Computed values

PBEsol predicts that tetragonal BaMg₄ (I4/mmm, No. 139) has a unit-cell volume of 310.0 Å³ and a number of atoms in the cell of 10.